Calculated properties

DFT (PBEsol) run on NbTaZn4N6 in C2 finished: average volume per atom = 12.2 A^3/atom
DFT (PBEsol) run on Al2GaNP2 in Imm2 finished: average volume per atom = 16.7 A^3/atom
DFT (r2SCAN) run on SnAu2Sb in P4/mmm finished: average volume per atom = 23.2 A^3/atom
TPSSh run on AlCd2AgS4 in I-42m finished: average volume per atom = 23.6 A^3/atom
DFT (r2SCAN) run on Sc3SiSe2 in C2/c finished: average volume per atom = 20.5 A^3/atom
rVV10 run on Bi2Sr3S4Te2 in R-3m finished: average volume per atom = 30.1 A^3/atom
r2SCAN+U run on VSn2F6 in P-3m1 finished: average volume per atom = 15.6 A^3/atom
DFT (r2SCAN) run on Ga5In in Immm finished: average volume per atom = 20.2 A^3/atom
r2SCAN+rVV10 run on C11H10BN2F3 in P1 finished: average volume per atom = 9.9 A^3/atom
vdW-DF3-opt2 run on GeTa2SbS4 in P-3m1 finished: average volume per atom = 20.1 A^3/atom
DFT (r2SCAN) run on Pa4OsRh3 in Pmm2 finished: average volume per atom = 21.2 A^3/atom
r2SCAN+U run on Ti2O6P in C2/m finished: average volume per atom = 19.2 A^3/atom